crystal, symmetry, case, functional, result
Zn3Ag2Ni, Cmmm, -, r2SCAN meta-GGA, nearest neighbours (Ni–Zn) 2.49 Å; nearest neighbours (Ag–Zn) 2.59 Å
InIr4Y, F-43m, same cell size and shape as YNi4In, HSE06 hybrid DFT, density of states within about 0.2 eV of the Fermi level 0.556 states/eV per atom